* Sr$_2$BaO$_3$ (space group P$\bar{3}$m1, #164): RPBE volume of the conventional unit cell 117.7 Å³, number of atoms in the cell 6
* La2NiAs2 (space group Ibam): DFT-PBE volume of the conventional unit cell (20 atoms) 493.6 Å³
* Hf$_6$N (space group P$\bar{3}$1m, #162): DFT-r2SCAN volume of the conventional unit cell (7 atoms) 137.5 Å³
* wurtzite magnesium oxide: DFT-PBEsol volume of the conventional unit cell 47.44 Å³, number of atoms in the cell 4